At the DFT (r2SCAN) level, an indium-for-germanium substitution (In(Ge)) (9-fold site) in NiCo2Ge2 (space group Pmma) (1/12 substitution) shows an energy of substitution of 0.8 eV. At the BEEF-vdW level, an aluminum-for-cobalt substitution (Al(Co)) in Ta2Co (space group I4/mcm) (1/8 substitution) shows an energy of substitution of 0.6 eV. According to BLYP, Na substituting for Sr in SrLaPd2As2 (space group P-3m1) (1 in 4) (remark: doubtful: it includes the strain energy of another functional's geometry) has an energy of substitution of 1.9 eV. According to SCAN+rVV10, a thallium-for-aluminum substitution (Tl(Al)) (next to 5 Al) in BaRhAl6 (space group P4/mmm) (1/24 substitution) (remark: doubtful: it includes the strain energy of another functional's geometry) has an energy of substitution of -0.2 eV. At the DFT (LDA) level, a silicon-for-aluminum substitution (Si(Al)) in Ti2AgAl3 (space group R-3m) (1/12 substitution) (remark: doubtful: it includes the strain energy of another functional's geometry) shows an energy of substitution of -0.3 eV. According to DFT (r2SCAN), a zinc-for-palladium substitution (Zn(Pd)) (site 2 of 3) in Zr3Pd4 (space group R-3) (1/16 substitution) has an energy of substitution of 0.9 eV. According to r2SCAN+rVV10, Cu substituting for Zn in MgHg2Zn2Se5 (space group I-4m2) (1 in 10) (remark: doubtful: it includes the strain energy of another functional's geometry) has an energy of substitution of 1.7 eV. At the DFT (r2SCAN) level, a gold-for-copper substitution (Au(Cu)) in Y2ScNiCu2Al3 (space group Amm2) (1/8 substitution) shows an energy of substitution of -1.1 eV. At the DFT-PBEsol level, a platinum-for-tin substitution (Pt(Sn)) in CoSn2 (space group I4/mcm) (1/16 substitution) shows an energy of substitution of 0.3 eV. According to DFT-PBEsol, C substituting for N in YTiNO2 (space group I212121) (1 in 8) has an energy of substitution of 4.4 eV. According to MACE-MPA-0 (machine-learned potential), a chromium-for-gallium substitution (Cr(Ga)) in chalcopyrite CuGaTe2 (1/10 substitution) has an energy of substitution of 1.2 eV. At the PET-MAD-S 1.6 (machine-learned potential) level, K substituting for Cs in CsRb3Cu2P2 (space group Pm) (1 in 4) shows an energy of substitution of 0.0 eV. According to PET-OMat-S (machine-learned potential), S substituting for Br (next to 3 Mn) in MnFeBr4 (space group R-3m) (1 in 16) (remark: doubtful: it includes the strain energy of another functional's geometry) has an energy of substitution of 1.1 eV. According to hybrid DFT (HSE06), an antimony-for-phosphorus substitution (Sb(P)) (site 4 of 5) in In5GaP5As (space group P3m1) (1/20 substitution) has an energy of substitution of 0.7 eV. According to PET-OMat-S+D3(BJ) (machine-learned potential), a bismuth-for-selenium substitution (Bi(Se)) (next to 3 Cd and 1 Ga) in AgCd2GaS2Se2 (space group Cm) (1/8 substitution) has an energy of substitution of 2.3 eV. At the TM level, a bismuth-for-zirconium substitution (Bi(Zr)) (site 2 of 3) in Zr3S2Te4 (space group P3m1) (1/12 substitution) (remark: doubtful: it includes the strain energy of another functional's geometry) shows an energy of substitution of 3.3 eV. According to PET-OMat-S (machine-learned potential), Zr substituting for Nb in Nb4NiAs (space group P4/mcc) (1 in 16) has an energy of substitution of -0.4 eV. At the DFT (r2SCAN) level, a nitrogen-for-carbon substitution (N(C)) in Hf2TlC MAX phase (1/8 substitution) shows an energy of substitution of -1.5 eV. According to DFT-PBEsol, Ca substituting for Y (14-fold site) in Y5Ir3 (space group P63/mcm) (1 in 20) has an energy of substitution of 0.6 eV. According to DFT (r2SCAN), Hg substituting for Cu in K2NaCuF6 (space group Fm-3m) (1 in 4) (remark: doubtful: it includes the strain energy of another functional's geometry) has an energy of substitution of 3.1 eV. According to vdW-DF2, Te substituting for Cl in Rb2GeCl4Br2 (space group I4/mmm) (1 in 16) (remark: doubtful: it includes the strain energy of another functional's geometry) has an energy of substitution of 2.6 eV. At the DFT-PBEsol level, a copper-for-ruthenium substitution (Cu(Ru)) in RuRhNi2Al4 (space group P4/mmm) (1/4 substitution) shows an energy of substitution of 0.8 eV. At the DFT (r2SCAN) level, Co substituting for Ir (site 2 of 3) in La2Ir5B4 (space group Fmmm) (1 in 15) shows an energy of substitution of 0.9 eV. At the DFT (r2SCAN) level, a tin-for-sulfur substitution (Sn(S)) in orthorhombic AgCNS (1/8 substitution) shows an energy of substitution of 2.2 eV.